{"formula": "CsCaHCl₂", "sg": "#123", "xc": "r²SCAN+rVV10", "effective mass of electrons [m_e]": 0.71}
{"formula": "TiP₃O₉", "sg": "#9", "xc": "r²SCAN+U", "effective mass of electrons [m_e]": 6.40}